DFT results

Task: estimate the r2SCAN result for amorphous tungsten-tantalum-yttrium (58 at.% W, 37 at.% Ta and 5 at.% Y) (remark: a learned potential made the glass).
Answer: dens. 16.497 g/cm³ and formation energy per atom (E_form) 0.312 eV atom⁻¹